Compound & Space group & System & Functional & Result & observed \\
\hline
Co5Ir & P-62m, hexagonal & - & PBEsol+DMFT & electronic heat capacity coefficient γ 66.66 mJ/(mol K²) & - \\
Zn3PdSc4 & P4/mmm, tetragonal & - & a learned potential, harmonic, on a structure that the potential relaxed and DFT didn't & ratio of the lowest phonon gap's upper edge to its lower (1 if there is no gap) by a learned potential 1; zero-point energy by a learned potential 28.7 meV per atom; vibrational entropy at 298 K by a learned potential 281.6 J/(mol K) & - \\
VF3·3H2O & R3m & - & r²SCAN+U+rVV10 & vibrational entropy (50 K) 17 J/(mol K); vibrational entropy (100 K) 52 J/(mol K); vibrational entropy (200 K) 122 J/(mol K); vibrational entropy (298 K) 185 J/(mol K); vibrational entropy (600 K) 328 J/(mol K); vibrational entropy (1000 K) 455 J/(mol K) & - \\
PdMg2CaBa & P4/mmm, tetragonal & - & r²SCAN & energy above hull 79 meV/atom; cohesive energy 2.64 eV/atom; states at Fermi level 0.59 per eV per atom; unenhanced Sommerfeld coefficient 7.00 mJ/(mol K²); density 3.59 g/cm³ & - \\
La3Sr3Si4 & Amm2, orthorhombic & - & r²SCAN & energy above hull 36 meV/atom; cohesive energy 4.19 eV/atom; states at Fermi level 0.23 per eV per atom; unenhanced Sommerfeld coefficient 5.4 mJ/(mol K²); density 4.42 g/cm³ & - \\
Co7V & Fm-3m, cubic & - & r²SCAN & energy above hull 61 meV/atom; cohesive energy 4.70 eV/atom; states at Fermi level 0.74 per eV per atom; unenhanced Sommerfeld coefficient 14.00 mJ/(mol K²); density 8.73 g/cm³ & - \\
Ga4Co5Ti & P4/mmm, tetragonal & - & r²SCAN & energy above hull 61 meV/atom; cohesive energy 4.22 eV/atom; states at Fermi level 0.28 per eV per atom; unenhanced Sommerfeld coefficient 6.7 mJ/(mol K²); density 8.60 g/cm³ & - \\
V2ZnTe2O10 & P-1, triclinic & - & r²SCAN & isochoric heat capacity (50 K) 45 J/(mol K); isochoric heat capacity (100 K) 118 J/(mol K); isochoric heat capacity (200 K) 222 J/(mol K); isochoric heat capacity (298 K) 279 J/(mol K); isochoric heat capacity (600 K) 344 J/(mol K); isochoric heat capacity (1000 K) 362 J/(mol K) & - \\
Pt2NbMg & Cmmm, orthorhombic & - & PBEsol+DMFT & electronic heat capacity coefficient γ 3.940 mJ/(mol K²) & - \\
Pd4Sn3Ge & Pm & - & r²SCAN & energy above hull 13 meV/atom; cohesive energy 4.23 eV/atom; states at Fermi level 0.26 per eV per atom; unenhanced Sommerfeld coefficient 4.96 mJ/(mol K²); density 9.50 g/cm³; formation energy with spin-orbit coupling -0.464 eV/atom & - \\
Ni5Ir(10-10) slab & P-62m, hexagonal & 11.3 Å film & PBEsol+DMFT & electronic heat capacity coefficient γ 49.536 mJ/(mol K²) & - \\
CaLa3Pt3 & R-3 & - & r²SCAN & energy above hull 41 meV/atom; cohesive energy 5.48 eV/atom; states at Fermi level 0.71 per eV per atom; unenhanced Sommerfeld coefficient 11.69 mJ/(mol K²); density 8.64 g/cm³; formation energy with spin-orbit coupling -1.031 eV/atom & - \\
Ti5Si4 & Pnma & - & r²SCAN & energy above hull 0.0 meV/atom; cohesive energy 5.49 eV/atom; states at Fermi level 0.52 per eV per atom; unenhanced Sommerfeld coefficient 11.07 mJ/(mol K²); density 4.30 g/cm³ & Ti5Si4 (tetragonal, P41212): density = 4.25 g/cm³ \\
Ti4Cu3Ni3 & Cmme & 2 + 2 superlattice & PBEsol+DMFT & electronic heat capacity coefficient γ 24.59 mJ/(mol K²) & - \\
Cu2TmGe2 & I4/mmm, tetragonal & - & r²SCAN & energy above hull 0.0 meV/atom; states at Fermi level 0.19 per eV per atom; unenhanced Sommerfeld coefficient 2.30 mJ/(mol K²); density 9.00 g/cm³ & - \\
CdMg2O3 & Cc, monoclinic & - & r²SCAN & vibrational entropy (50 K) 9.0 J/(mol K); vibrational entropy (100 K) 29.4 J/(mol K); vibrational entropy (200 K) 74.4 J/(mol K); vibrational entropy (298 K) 115.2 J/(mol K); vibrational entropy (600 K) 205.2 J/(mol K); vibrational entropy (1000 K) 278.4 J/(mol K) & - \\